We ran PBEsol on tetragonal UIrGa5 in P4/mmm, tetragonal and found that its magnetic moment is 0.00 μB/atom.
When tetragonal RbTiF5 in P4/mmm, tetragonal is calculated with r²SCAN+U, the magnetic moment is 0.00 μB/atom.
We ran PBE on hexagonal Ca2Pd9B6 in P6/mmm, hexagonal and found that its magnetic moment is 0.00 μB/atom.
We ran r2SCAN on GdBiCr2O6 in Pmc21 (remark: the magnetic order is undecided) and found that its magnetic moment is 0.00 μB/atom.
When trigonal MgAs2Br2 in P-3m1, trigonal is calculated with r²SCAN+rVV10, the magnetic moment is 0.00 μB/atom.
We ran r2SCAN on rhombohedral Cs4Rb2Np2O9 in R-3m, rhombohedral and found that its magnetic moment is 0.00 μB/atom.
We ran r²SCAN+rVV10 on TlHf2N3 in R-3m and found that its magnetic moment is 0.00 μB/atom.
We ran r²SCAN+rVV10 on tetragonal ZrHg2 in I4/mmm, tetragonal and found that its magnetic moment is 0.00 μB/atom.
When hexagonal HgTaS2 in P-6m2, hexagonal is calculated with r2SCAN, the magnetic moment is 0.00 μB/atom.
We ran r2SCAN on orthorhombic NaLiMn3S4 in Fmm2, orthorhombic (remark: the magnetic order is undecided) and found that its magnetic moment is 0.00 μB/atom.
When trigonal K2LiCoH6 in P-3m1, trigonal is calculated with PBE, the magnetic moment is 0.00 μB/atom.
When tetragonal ZnGa2GeN4 in P-42m, tetragonal is calculated with HSE06, the magnetic moment is 0.00 μB/atom.
When orthorhombic Na2CdGeO4 in Pmn21, orthorhombic is calculated with r2SCAN, the magnetic moment is 0.00 μB/atom.
We ran r²SCAN+rVV10 on monoclinic CdVO3Cl in C2/m, monoclinic and found that its magnetic moment is 0.00 μB/atom.
When orthorhombic CuSe3Br in Pmna, orthorhombic is calculated with r²SCAN+rVV10, the magnetic moment is 0.00 μB/atom.
We ran r²SCAN+rVV10 on monoclinic KAu2SbP2 in C2/c, monoclinic and found that its magnetic moment is 0.00 μB/atom.
We ran r2SCAN on hexagonal TmCo3B2 in P6/mmm, hexagonal (remark: 4f moments left out) and found that its magnetic moment is 0.05 μB/atom.
We ran r2SCAN on MgAl2ZrN4 in R-3m and found that its magnetic moment is 0.00 μB/atom.
When orthorhombic TiPdAl in Cmcm, orthorhombic is calculated with PBE, the magnetic moment is 0.34 μB/atom.
We ran PBE on monoclinic Fe2GaSb in P21, monoclinic (-2.4% biaxial strain in the (001) plane) and found that its magnetic moment is 0.60 μB/atom.
We ran HSE06 on rhombohedral NaYS2 in R-3m, rhombohedral and found that its magnetic moment is 0.00 μB/atom.
When orthorhombic Re2Pt in Pnma, orthorhombic is calculated with r2SCAN, the magnetic moment is 0.00 μB/atom.
When tetragonal Na3NbSe4 in P-421c, tetragonal is calculated with PBE, the magnetic moment is 0.00 μB/atom.
When orthorhombic KVO2 in Pna21, orthorhombic is calculated with r2SCAN, the magnetic moment is 0.50 μB/atom.